Computed values

Ir₃Co₂V₄ in #12 by r²SCAN → states at the Fermi level 0.81 per eV per atom
RhNiFe₂ in #139 by r²SCAN → states at the Fermi level 0.80 per eV per atom